BiO₃Sb [P2₁2₁2]
functional: r²SCAN
remark: with spin-orbit coupling
energy relative to the most stable decomposition products: 48 meV/atom

CuO₄S [Pnma]
functional: revPBE
remark: it relaxed far from the starting structure; in its own antiferromagnetic order
net magnetic moment μ: 0.00 μB per atom

C₁₄H₂₀O₂S [P1]
functional: HSE06
computed smallest valence-to-conduction band separation at the same k-point: 4.45 eV
computed energy gap including spin-orbit interaction: 4.45 eV

RhSr [Pnma]
functional: r²SCAN
plasma frequency ωp: 1.94 eV
rms electron group velocity at EF: 3.05 ×10⁵ m/s
resistivity–mean free path product (ρλ): 42.0 ×10⁻¹⁶ Ω m²
minimum plasma frequency: 1.15 eV
maximum Drude plasma frequency: 2.76 eV
ρλ along the most favorable axis: 20.4 ×10⁻¹⁶ Ω m²

Ba₃CoO₉Ru₂ [P-3m1], calculated at 300 K
functional: r²SCAN+U
lattice thermal conductivity κL in the a direction: 6.5 W/mK
κL along b: 6.5 W/mK
lattice thermal conductivity κl in the c direction: 5.9 W/mK

1T-CrSe₂
functional: r²SCAN+rVV10
main component Vzz of the EFG tensor at Cr: -1.03 ×10²¹ V/m²
asymmetry parameter of the electric field gradient at Cr: 0.00
unsigned quadrupole coupling constant (QCC) of Cr: 3.74 MHz
highest Cr NQR frequency: 1.87 MHz
main component Vzz of the EFG tensor at Se: -3.29 ×10²¹ V/m²
asymmetry parameter of the electric field gradient at Se: 0.00

Ca3AlP3 [Pnma], Al vacancy
functional: r²SCAN with HSE06 band edges
remark: further charges may be stable
ε(3+/2+) − Ev: 0.40 eV
Ec − ε(3+/2+): 1.16 eV
ε(2+/2-) − Ev: 0.58 eV
Ec − ε(2+/2-): 0.98 eV
ε(2-/3-) − Ev: 0.87 eV
Ec − ε(2-/3-): 0.69 eV

Mn3Si [Fm-3m]
functional: r²SCAN+rVV10
net magnetic moment μ: 1.77 μB per atom

AcK₃Sb₂Se₆ [C2/m]
functional: r²SCAN+rVV10
average QTAIM charge of K: 0.79 e
average QTAIM charge of Ac: 1.98 e
average QTAIM charge of Sb: 1.07 e
average QTAIM charge of Se: -1.08 e

KLi₆O₆P [R-3m]
functional: PBEsol
static dielectric constant ε0: 9.1

Co₆TiZr₅ [C2/m]
functional: r²SCAN
resistivity × MFP, worst axis: 52.4 ×10⁻¹⁶ Ω m²

La2Bi2TeSe [P4mm]
functional: r²SCAN+rVV10
interband ε2 at 0.5 eV: 15
interband ε2 at 0.75 eV: 8.8
interband ε2 at 1 eV: 6.1
interband ε2 at 1.25 eV: 4.1
interband ε2 at 1.5 eV: 3.3
interband ε2 at 2 eV: 4.5

Cl₂NbSe₂ [P-1], H interstitial
functional: HSE06
ε(+/0) − Ev: 0.48 eV
Ec − ε(+/0): 1.39 eV
ε(0/-) − Ev: 0.83 eV
Ec − ε(0/-): 1.04 eV

orthorhombic CuS [Cmcm]
functional: HSE06 with spin–orbit coupling
intrinsic σ/τ along c at 300 K: 34 ×10¹⁸ per Ω m s
intrinsic σ/τ along c at 600 K: 34 ×10¹⁸ per Ω m s
intrinsic σ/τ along c at 900 K: 34 ×10¹⁸ per Ω m s

LaMn₅O₁₃Sr₄ [Pm]
functional: r²SCAN+U
net magnetic moment μ: 0.00 μB per atom

GaSe [Pnnm], bands: hse06, direction: fastest, kelvin: 300, field: 100, length: 50
functional: ensemble Monte Carlo (on r²SCAN's valleys corrected by HSE06)
remark: with couplings borrowed from higher states
peak drift velocity vp of electrons: 0.59 10⁷ cm/s
field required for 90% of maximum electron velocity: 46 kV/cm
relative decrease in electron velocity between the peak-velocity field and twice that field: 10 %
electron drift velocity vd at E = 100 kV/cm: 0.58 10⁷ cm/s
mean electron energy ⟨E⟩ (F = 100 kV/cm): 0.131 eV
average electron velocity over the first 50 nm at 100 kV/cm: 0.64 10⁷ cm/s

GdTe₆U [Amm2]
functional: r²SCAN+rVV10
energy above hull (E_hull): 0.0 meV/atom
cohesive energy (E_coh): 4.12 eV atom⁻¹
mass density: 7.90 g/cm^3
formation enthalpy with spin-orbit coupling: -0.946 eV atom⁻¹

KNiO₄P [Pna2₁]
functional: HSE06
max. abs. magnetic moment per Ni atom (within atomic spheres): 1.70 μB

Ti3RuPd4 [P4/mmm], (110) surface, 11.2 Å film
functional: HSE06
work function Φ: 4.36 eV

C24H20O4PRe [I-4]
functional: r²SCAN+rVV10
VB1–VB2 splitting: 0.00 eV

Ge₂IrRhZr₂ [Pmc2₁]
functional: r²SCAN
Zr 4d PDOS at EF (states/eV/Zr atom): 0.87
Rh 4d PDOS at EF (states/eV/Rh atom): 0.61
Ir 5d PDOS at EF (states/eV/Ir atom): 0.59
Ge 4s PDOS at EF (states/eV/Ge atom): 0.013
Ge 4p PDOS at EF (states/eV/Ge atom): 0.23

AlGa₇P₈ [F-43m], interstitial Ga
functional: HSE06
remark: further charges may be stable
ε(+/0) − Ev: 2.23 eV
Ec − ε(+/0): 0.04 eV

Ag₂HgS₄Si [Pmn2₁]
functional: r²SCAN
specific heat at constant volume at 298 K: 0.313 J g⁻¹ K⁻¹

Rb2AsF5 [Cmcm]
functional: r²SCAN
energy above hull (E_hull): 0.0 meV/atom
cohesive energy (E_coh): 3.78 eV atom⁻¹
mass density: 4.03 g/cm^3